Calculated properties

crystal & symmetry & case & functional & result \\
\hline
BaSrAu2O8 & P1 & - & r2SCAN & ρ 6.749 g/cc; mean NN distance 1.855 Å; lattice parameter a 4.787 Å; unit cell dimension b 5.873 Å; length of lattice vector c 6.669 Å; average Au-site bond length (4 nearest neighbors) 2.018 Å \\
Hf$_{3}$CN$_{2}$(010) slab & Immm, orthorhombic & - & r2SCAN & work function 2.36 eV \\
Rb2MgH4 & Pnma & electrons & HSE06 + SOC & 900 K Seebeck coefficient when doped to 1e+18 carriers per cubic centimeter -685 μV/K; 900 K Seebeck coefficient when doped to 1e+19 carriers per cubic centimeter -486 μV/K; 900 K Seebeck coefficient when doped to 1e+20 carriers per cubic centimeter -289 μV/K; 900 K Seebeck coefficient when doped to 1e+21 carriers per cubic centimeter -108 μV/K \\
SnO$_{2}$(N$_{2}$O$_{4}$) & P2$_{1}$/c, monoclinic & - & r²SCAN+rVV10 & ΔH$_{f}$ -0.70 eV/atom \\
CrRh$_{2}$Pt$_{8}$ & C2/m, monoclinic & - & r2SCAN & magnetic moment per atom 0.05 Bohr magnetons per atom \\
Ag$_{3}$IrF$_{7}$ & Cm, monoclinic & - & r²SCAN shifted to the HSE06 gap & RI at 589 nm (along c) 1.96; index of refraction along b at a wavelength of 589 nm 2.24; n(589 nm) for E ⊥ bc 2.45 \\
CaGa2Si2 & P63/mmc & - & PET-OMAD-S (machine-learned potential) & lowest zone-centre optic mode frequency (negative when imaginary) 47.57 cm-1 \\
WTiSi & Pmmn, orthorhombic & - & r2SCAN & ρ 9.324 g/cc; mean NN distance 2.568 Å; lattice parameter a 3.256 Å; unit cell dimension b 4.108 Å; length of lattice vector c 6.918 Å; average Ti-site bond length (7 nearest neighbors) 2.714 Å \\